Computed values

r2SCAN meta-GGA gives Li4Ag4Au (space group I4/mmm) a DOS(E_F) of 0.20 per eV per atom.
r2SCAN+rVV10 predicts that LaPtSb (space group P6_3/mmc) has a DOS(E_F) of 0.26 per eV per atom.
r2SCAN meta-GGA gives Pd4AuBi2 (space group C2/m) a DOS(E_F) of 0.45 per eV per atom.
r2SCAN+U gives Zn2Cr2O7 (space group C2/c) a DOS(E_F) of 0.042 per eV per atom.